With PBEsol, we obtain for AgSbTe (Pnma) a cell volume V of 384.3 Å³ and a number of formula units Z of 4. Calculations on CaIrO3-type alumina (Cmcm) with PET-MAD-S 1.6 (machine-learned potential) yield a cell volume V of 163.7 Å³ and a number of formula units Z of 4. Calculations on ordered InP0.5As0.5 (P3m1) with RPBE yield a cell volume V of 233.1 Å³ and a number of atoms in the cell of 8. With r²SCAN, we obtain for CsKCdO2 (P21/c) a cell volume V (20 atoms) of 425.0 Å³. Calculations on Nb3I6F (Cmce) with r2SCAN+rVV10 yield a cell volume V (Z = 8) of 2648 Å³. With r2SCAN+U+rVV10, we obtain for MnSbF8 (C2/c) a cell volume V (40 atoms) of 510.0 Å³. Calculations on AsTeCl (P63mc) with r2SCAN+D4 yield a cell volume V (Z = 2) of 162.1 Å³. Calculations on LiSrSb (P-6m2) with r2SCAN+rVV10 yield a cell volume V of 85.35 Å³ and a number of formula units Z of 1. Calculations on KNaAg2Se2 (P-3m1) with HSE06 yield a cell volume V of 150.9 Å³ and a number of formula units Z of 1. With rigid-ion Morse (force field), we obtain for BaSrZr2O6 (Amm2) (remark: doubtful) a cell volume V (20 atoms) of 291.6 Å³ and a volume per atom of 14.58 Å³. With PBEsol, we obtain for YHfPt6 (Amm2) a cell volume V (Z = 6) of 778.7 Å³. With SG4, we obtain for CaYNi2 (P4/mmm) a cell volume V of 76.58 Å³ and a number of formula units Z of 1.